Calculated properties

formula	symmetry	functional	result
Sc4ZnC2Bi	P-6m2	r2SCAN	Fermi-level DOS projected onto Sc 3d orbitals (per eV per Sc atom) 0.62; Fermi-level DOS projected onto Zn 3d orbitals (per eV per Zn atom) 0.008; Fermi-level DOS projected onto C 2p orbitals (per eV per C atom) 0.035; Fermi-level DOS projected onto Bi 6s orbitals (per eV per Bi atom) 0.014; Fermi-level DOS projected onto Bi 6p orbitals (per eV per Bi atom) 0.26
Rh$_2$Sc$_7$Te$_2$	Imm2	r2SCAN	Fermi-level DOS projected onto Sc 3d orbitals (per eV per Sc atom) 0.91; Fermi-level DOS projected onto Rh 4d orbitals (per eV per Rh atom) 0.20; Fermi-level DOS projected onto Te 5s orbitals (per eV per Te atom) 0.009; Fermi-level DOS projected onto Te 5p orbitals (per eV per Te atom) 0.042